{"formula": "rhombohedral Pd2 Pt7 Sr3", "sg": "R-3m", "xc": "DFT-r2SCAN", "bare conduction-electron plasma energy E_p [eV]": 3.40, "lowest bare plasma energy over all polarisations [eV]": 1.71, "LSPR quality factor −ε′/ε″ (λ = 633 nm)": 0.40, "solar-weighted absorptance of an optically thick sample [%]": 37, "daylight transmittance of a 10 nm film [%]": 22, "hyperbolic bandwidth [eV]": 0.00}
{"formula": "orthorhombic Ni1 Pt4 V1", "sg": "Cmmm", "xc": "DFT-r2SCAN", "bare conduction-electron plasma energy E_p [eV]": 4.39, "lowest bare plasma energy over all polarisations [eV]": 3.20, "LSPR quality factor −ε′/ε″ (λ = 633 nm)": 0.35, "solar-weighted absorptance of an optically thick sample [%]": 29, "daylight transmittance of a 10 nm film [%]": 9, "hyperbolic bandwidth [eV]": 0.00}
{"formula": "Sr3Pt7Au2", "sg": "R-3m", "xc": "DFT-r2SCAN", "bare conduction-electron plasma energy E_p [eV]": 3.16, "lowest bare plasma energy over all polarisations [eV]": 2.80, "LSPR quality factor −ε′/ε″ (λ = 633 nm)": 0.27, "solar-weighted absorptance of an optically thick sample [%]": 40, "daylight transmittance of a 10 nm film [%]": 24, "hyperbolic bandwidth [eV]": 0.00}
{"formula": "hexagonal B6 Ta2 V1", "sg": "P6/mmm", "xc": "DFT-r2SCAN", "bare conduction-electron plasma energy E_p [eV]": 6.04, "lowest bare plasma energy over all polarisations [eV]": 5.44, "LSPR quality factor −ε′/ε″ (λ = 633 nm)": 0.91, "solar-weighted absorptance of an optically thick sample [%]": 27, "daylight transmittance of a 10 nm film [%]": 27, "average interband ε₂ between 800 and 2500 nm": 57}
{"formula": "Ti6V7", "sg": "R-3m", "xc": "DFT-r2SCAN", "bare conduction-electron plasma energy E_p [eV]": 2.36, "lowest bare plasma energy over all polarisations [eV]": 1.60, "lowest volume plasmon energy E_p [eV]": 10.56, "LSPR quality factor −ε′/ε″ (λ = 633 nm)": 0.05, "solar-weighted absorptance of an optically thick sample [%]": 35, "daylight transmittance of a 10 nm film [%]": 13}
{"formula": "tetragonal Pd9 Sc1 Zr2", "sg": "P4/mmm", "xc": "DFT-r2SCAN", "bare conduction-electron plasma energy E_p [eV]": 3.54, "lowest bare plasma energy over all polarisations [eV]": 3.36, "lowest volume plasmon energy E_p [eV]": 9.29, "solar-weighted absorptance of an optically thick sample [%]": 45, "daylight transmittance of a 10 nm film [%]": 7, "hyperbolic bandwidth [eV]": 0.00}
{"formula": "hexagonal Ag2 Al3 Ga1", "sg": "P63/mmc", "xc": "DFT-r2SCAN", "bare conduction-electron plasma energy E_p [eV]": 6.65, "lowest bare plasma energy over all polarisations [eV]": 5.04, "lowest volume plasmon energy E_p [eV]": 13.56, "LSPR quality factor −ε′/ε″ (λ = 633 nm)": 1.1, "solar-weighted absorptance of an optically thick sample [%]": 18, "daylight transmittance of a 10 nm film [%]": 11}
{"formula": "tetragonal Co1 Fe1 Rh6", "sg": "P4/mmm", "xc": "DFT-r2SCAN", "bare conduction-electron plasma energy E_p [eV]": 6.19, "lowest bare plasma energy over all polarisations [eV]": 6.01, "lowest volume plasmon energy E_p [eV]": 8.82, "LSPR quality factor −ε′/ε″ (λ = 633 nm)": 0.63, "solar-weighted absorptance of an optically thick sample [%]": 23, "daylight transmittance of a 10 nm film [%]": 11}